Computed values

| Compound | Space group | Theory | Result |
|---|---|---|---|
| C10H20CaN2O8S2 | P-1 | r2SCAN+rVV10 | electric field gradient V$_{zz}$ at Ca 1.60 ×10²¹ V/m²; EFG asymmetry parameter η at the Ca site 0.80; Ca quadrupolar coupling constant C$_{Q}$ (absolute value) 1.57 MHz; highest nuclear quadrupole resonance frequency of calcium 0.314 MHz; electric field gradient V$_{zz}$ at N -6.69 ×10²¹ V/m²; EFG asymmetry parameter η at the N site 0.32 |
| Ca$_{3}$NiAl$_{3}$Sn$_{2}$ | P$\bar{6}$2m | r²SCAN | electric field gradient V$_{zz}$ at Sn -23.3 ×10²¹ V/m²; EFG asymmetry parameter η at the Sn site 0.00 |
| Ca$_{2}$GaSi | Amm2 | r²SCAN | electric field gradient V$_{zz}$ at Ga -2.94 ×10²¹ V/m²; EFG asymmetry parameter η at the Ga site 0.72; Ga quadrupolar coupling constant C$_{Q}$ (absolute value) 12.2 MHz; highest nuclear quadrupole resonance frequency of gallium 6.58 MHz; electric field gradient V$_{zz}$ at Si 1.31 ×10²¹ V/m²; EFG asymmetry parameter η at the Si site 0.81 |
| GaOF | Fddd | r²SCAN | electric field gradient V$_{zz}$ at Ga 5.81 ×10²¹ V/m²; EFG asymmetry parameter η at the Ga site 0.79; Ga quadrupolar coupling constant C$_{Q}$ (absolute value) 24.0 MHz; highest nuclear quadrupole resonance frequency of gallium 13.2 MHz; electric field gradient V$_{zz}$ at O -0.46 ×10²¹ V/m²; EFG asymmetry parameter η at the O site 0.07 |
| Cs2LiNp3S8 | P1 | r2SCAN+rVV10 | electric field gradient V$_{zz}$ at Li 0.046 ×10²¹ V/m²; EFG asymmetry parameter η at the Li site 0.48; Li quadrupolar coupling constant C$_{Q}$ (absolute value) 0.045 MHz; highest nuclear quadrupole resonance frequency of lithium 0.023 MHz |
| YTa$_{2}$Co$_{9}$ | R$\bar{3}$m | r²SCAN | electric field gradient V$_{zz}$ at Y 4.61 ×10²¹ V/m²; EFG asymmetry parameter η at the Y site 0.00; electric field gradient V$_{zz}$ at Ta 16.5 ×10²¹ V/m²; EFG asymmetry parameter η at the Ta site 0.00; Ta quadrupolar coupling constant C$_{Q}$ (absolute value) 1263 MHz; highest nuclear quadrupole resonance frequency of tantalum 271 MHz |
| Mg2Au4Zn3 | C2/m | r²SCAN | electric field gradient V$_{zz}$ at Mg 0.65 ×10²¹ V/m²; EFG asymmetry parameter η at the Mg site 0.36; Mg quadrupolar coupling constant C$_{Q}$ (absolute value) 3.12 MHz; highest nuclear quadrupole resonance frequency of magnesium 0.914 MHz |
| K$_{2}$TiTe$_{2}$S | C2/c | r2SCAN+rVV10 | electric field gradient V$_{zz}$ at K 1.06 ×10²¹ V/m²; EFG asymmetry parameter η at the K site 0.27; K quadrupolar coupling constant C$_{Q}$ (absolute value) 1.55 MHz; highest nuclear quadrupole resonance frequency of potassium 0.785 MHz; electric field gradient V$_{zz}$ at Ti -2.81 ×10²¹ V/m²; EFG asymmetry parameter η at the Ti site 0.86 |
| Hf$_{2}$Zr$_{3}$TaN$_{6}$ | C2/m | r²SCAN | electric field gradient V$_{zz}$ at Hf 1.26 ×10²¹ V/m²; EFG asymmetry parameter η at the Hf site 0.15; Hf quadrupolar coupling constant C$_{Q}$ (absolute value) 103 MHz; highest nuclear quadrupole resonance frequency of hafnium 22.0 MHz; electric field gradient V$_{zz}$ at Ta -1.11 ×10²¹ V/m²; EFG asymmetry parameter η at the Ta site 0.74 |
| RbLiCrO$_{4}$ | P6$_{3}$ | r²SCAN | electric field gradient V$_{zz}$ at Rb -3.47 ×10²¹ V/m²; EFG asymmetry parameter η at the Rb site 0.00; Rb quadrupolar coupling constant C$_{Q}$ (absolute value) 11.2 MHz; highest nuclear quadrupole resonance frequency of rubidium 5.61 MHz; electric field gradient V$_{zz}$ at Li 0.032 ×10²¹ V/m²; EFG asymmetry parameter η at the Li site 0.00 |
| YMg$_{14}$Ni | Amm2 | r²SCAN | electric field gradient V$_{zz}$ at Y 3.71 ×10²¹ V/m²; EFG asymmetry parameter η at the Y site 0.80; electric field gradient V$_{zz}$ at Ni -0.79 ×10²¹ V/m²; EFG asymmetry parameter η at the Ni site 0.44; Ni quadrupolar coupling constant C$_{Q}$ (absolute value) 3.08 MHz; highest nuclear quadrupole resonance frequency of nickel 1.59 MHz |
| InSn$_{4}$Bi | C2/m | r²SCAN | electric field gradient V$_{zz}$ at In 8.06 ×10²¹ V/m²; EFG asymmetry parameter η at the In site 0.52; In quadrupolar coupling constant C$_{Q}$ (absolute value) 150 MHz; highest nuclear quadrupole resonance frequency of indium 24.5 MHz; electric field gradient V$_{zz}$ at Bi -12.7 ×10²¹ V/m²; EFG asymmetry parameter η at the Bi site 0.10 |